Q: What does PBE give for V2MgB6 (No. 191)?
A: The unit cell volume (Z = 1) is 74.16 Å³ and the volume per atom is 8.240 Å³.

Task: estimate the LDA result for TlLiCl2 (No. 63).
Answer: unit cell volume 371.5 Å³ and number of atoms in the cell 16

Task: estimate the PBE+U result for barium monoferrite (BaFe2O4) (No. 8).
Answer: unit cell volume 903.3 Å³ and number of atoms in the cell 56

Q: What does PBEsol give for antimony(III) telluride (Sb2Te3) (No. 167)?
A: The cell volume (hexagonal axes) is 1047 Å³, the number of formula units Z is 6 and the volume per atom is 34.89 Å³.

Task: estimate the PET-OMat-S (machine-learned potential) result for Mg4PdZn (C2/m).
Answer: conventional cell volume (Z = 2) 223.7 Å³

Q: What does PBE give for ZrInCN (No. 123)?
A: The volume of the unit cell (Z = 1) is 53.14 Å³.

Q: What does r2SCAN give for potassium plumbate (K2PbO3) (No. 36)?
A: The cell volume (24 atoms) is 445.0 Å³ and the volume per atom is 18.54 Å³.

Q: What does PBEsol give for Hf4Sn2SiGeO16 (P-4m2)?
A: The conventional cell volume is 288.3 Å³ and the number of formula units Z is 1.

Q: What does HSE06 give for ZrMgS2 (No. 194)?
A: The volume of the conventional unit cell (8 atoms) is 139.5 Å³ and the volume per atom is 17.44 Å³.

Task: estimate the PBE result for AuCu3Sn4 (P-3m1).
Answer: cell volume V 163.0 Å³ and number of formula units Z 1

Task: estimate the r2SCAN+rVV10 result for NbSr2O4 (No. 139).
Answer: unit cell volume 202.3 Å³ and number of formula units Z 2

Q: What does r2SCAN give for Ag8In3O6 (P-3)?
A: The cell volume is 248.7 Å³ and the number of formula units Z is 1.

Q: What does r2SCAN give for Li3B3Te2O12 (No. 230)?
A: The conventional cell volume (Z = 8) is 1384 Å³.

Task: estimate the PET-OMat-S (machine-learned potential) result for Ni3Y2P4 (No. 115).
Answer: unit-cell volume 137.0 Å³ and number of atoms in the cell 9

Q: What does PBEsol give for Mn3PbGe2 (P6/mmm)?
A: The unit cell volume is 94.69 Å³ and the number of atoms in the cell is 6.

Q: What does r2SCAN give for LaRu3Si7 (R-3c)?
A: The unit cell volume (hexagonal axes, Z = 6) is 1026 Å³ and the volume per atom is 15.54 Å³.

Task: estimate the r2SCAN+rVV10 result for Ag2SnTe3 (Cc).
Answer: unit cell volume 3156 Å³, number of formula units Z 16 and volume per atom 32.88 Å³

Q: What does PET-MAD-S 1.6 (machine-learned potential) give for Ge2Sn (No. 164)?
A: The conventional cell volume is 162.9 Å³ and the number of formula units Z is 2.

Task: estimate the r2SCAN result for Bi2PtCs2 (No. 63).
Answer: volume of the unit cell 839.8 Å³ and number of formula units Z 4

Task: estimate the r2SCAN+rVV10 result for AlAg3P2 (No. 6).
Answer: cell volume (78 atoms) 1442 Å³ and volume per atom 18.49 Å³

Task: estimate the HSE06 result for copper indium diselenide (CuInSe2) (No. 166).
Answer: volume of the conventional unit cell (hexagonal axes) 245.2 Å³ and number of atoms in the cell 12

Task: estimate the PBEsol+D3 result for Rb4ClF3 (No. 221).
Answer: unit cell volume 207.6 Å³ and number of atoms in the cell 8

Q: What does PET-OMAD-S (machine-learned potential) give for Y2Pt3PdSi2 (P3m1)?
A: The unit cell volume is 142.1 Å³, the number of formula units Z is 1 and the volume per atom is 17.76 Å³.

Q: What does PBE+U give for Hf2CoKF11 (No. 12)?
A: The unit cell volume is 465.0 Å³ and the number of formula units Z is 2.

Task: estimate the PBEsol result for InB3P4 (Cm).
Answer: unit cell volume (Z = 2) 290.2 Å³ and volume per atom 18.13 Å³

Task: estimate the PBEsol result for silver metaphosphate (AgPO3) (No. 12).
Answer: cell volume 217.2 Å³ and number of formula units Z 4

Task: estimate the PBE result for chalcopyrite lithium gallium telluride (No. 122).
Answer: unit-cell volume 491.8 Å³, number of atoms in the cell 16 and volume per atom 30.74 Å³

Q: What does EAM (force field) give for Al3Pt2 (No. 164)?
A: The cell volume (Z = 1) is 82.03 Å³.

Task: estimate the r2SCAN+rVV10 result for Sr11Bi3N3Te2 (P4/mmm).
Answer: unit cell volume (Z = 1) 584.8 Å³ and volume per atom 30.78 Å³

Task: estimate the r2SCAN+rVV10 result for BiLuS3 (No. 62).
Answer: conventional cell volume 476.4 Å³ and number of formula units Z 4

Task: estimate the r2SCAN result for Ti4AlC3 (P63/mmc).
Answer: conventional cell volume (16 atoms) 192.8 Å³

Q: What does r2SCAN give for Ru2ZnB2 (No. 127)?
A: The unit-cell volume is 102.2 Å³ and the number of formula units Z is 2.